DFT results

Cd1 O4 Zn3 in Pmmm, No. 47 / HSE / conventional cell volume: 85.09 Å³ / number of formula units Z: 1
Ba2 Na2 O3 in P6_3/mmc, No. 194 / r2SCAN+rVV10 / conventional cell volume (Z = 2): 249.3 Å³
tetragonal lanthanum iron arsenide oxide / r²SCAN / conventional cell volume (8 atoms): 146.4 Å³
C20H12FeN8Pd in P-1, No. 2 / r2SCAN+rVV10 / conventional cell volume: 451.5 Å³ / number of atoms in the cell: 42
La5InSe4 in I4/m / r²SCAN / conventional cell volume: 599.1 Å³ / number of atoms in the cell: 20 / volume per atom: 29.95 Å³
Al1 Bi1 Cd1 S1 in R3m, No. 160 / r²SCAN / conventional cell volume (hexagonal axes, 12 atoms): 343.8 Å³
C2 Cl1 La2 in C2/m, No. 12 / r²SCAN / conventional cell volume: 210.9 Å³ / number of atoms in the cell: 10 / volume per atom: 21.09 Å³
CuZn3Sn2 in Pmm2 / SevenNet-0 (machine-learned potential) (remark: doubtful: it relaxed to a cell whose proportions differ from the given one's by over 8%) / conventional cell volume (6 atoms): 116.9 Å³
Co3 Ni1 Si8 in C2/m, No. 12 / r²SCAN / conventional cell volume (Z = 2): 301.7 Å³
W1 Zr2 in C2/m, No. 12 / HSE / conventional cell volume: 244.9 Å³ / number of formula units Z: 4
Be2 Cl5 Cs1 in C2, No. 5 / r2SCAN0 / conventional cell volume (Z = 2): 408.4 Å³ / volume per atom: 25.52 Å³
As4 Ba11 Se5 in Cc, No. 9 / r²SCAN / conventional cell volume: 2908 Å³ / number of atoms in the cell: 80
Ca1 S2 Sn1 in P4/mmm, No. 123 / SevenNet-0 (machine-learned potential) / conventional cell volume (Z = 1): 98.01 Å³ / volume per atom: 24.50 Å³
Pt4 Si4 Sr1 in I4/m, No. 87 / r²SCAN / conventional cell volume: 324.9 Å³ / number of formula units Z: 2
calcium acetylide in I4/mmm, No. 139 / GGA-PBE / conventional cell volume: 96.44 Å³ / number of formula units Z: 2 / volume per atom: 16.07 Å³
Na1 Pb4 Pd3 Tl1 in P6/mmm, No. 191 / r²SCAN / conventional cell volume (Z = 1): 227.7 Å³